Calculated properties

| Compound | Space group | Method | Remark | Result |
|---|---|---|---|---|
| Si5C2Ge3 | R3m | DFT (LDA) | - | unit cell volume (hexagonal axes) 487.1 Å³; number of formula units Z 3 |
| Bi1 Nb2 O10 Sb1 | #6 | PET-OMAD-S (machine-learned potential) | - | unit-cell volume (14 atoms) 196.9 Å³ |
| InGa3Al4P8 | R3m | DFT-r2SCAN | - | cell volume V (hexagonal axes) 1011 Å³; number of formula units Z 3 |
| N1 Zr3 | #63 | DFT-r2SCAN | - | unit cell volume 300.6 Å³; number of formula units Z 4 |
| Ba2 Na1 O1 Sb1 | #123 | DFT-PBEsol | - | conventional cell volume 138.4 Å³; number of formula units Z 1; volume per atom 27.69 Å³ |
| selenious anhydride | #136 | optB88-vdW | - | conventional cell volume (6 atoms) 77.33 Å³ |
| Cd1 Cu7 O8 | #156 | DFT-PBEsol | - | volume of the unit cell (16 atoms) 185.6 Å³ |
| Ag1 Ir1 Ti4 | #123 | DFT-PBEsol | - | unit-cell volume (6 atoms) 95.06 Å³ |
| Ag1 Ca1 Mg1 Si2 | #119 | TPSS | - | cell volume (Z = 2) 199.3 Å³ |
| Fe1 Ni2 Zn1 | #47 | DFT-r2SCAN | - | cell volume (4 atoms) 45.88 Å³ |
| As1 Cl2 F1 | #8 | r²SCAN+D3(BJ) | doubtful: it relaxed to a cell whose proportions differ from the given one's by over 8% | volume of the unit cell (Z = 2) 204.8 Å³ |
| Ca2GaSi | Amm2 | optB88-vdW | - | cell volume (Z = 2) 197.5 Å³; volume per atom 24.69 Å³ |
| Li1 Rb1 Se1 | #129 | DFT-PBE | - | unit cell volume (6 atoms) 163.0 Å³ |
| Al4BAs5 | Imm2 | SevenNet-0 (machine-learned potential) | - | volume of the conventional unit cell 428.4 Å³; number of formula units Z 2; volume per atom 21.42 Å³ |
| Sc9Sn3N2 | P-3m1 | DFT-r2SCAN | - | conventional cell volume (Z = 1) 268.5 Å³; volume per atom 19.18 Å³ |
| Hf1 O6 Pb2 Zr1 | #107 | DFT-r2SCAN | - | unit cell volume (20 atoms) 287.7 Å³; volume per atom 14.39 Å³ |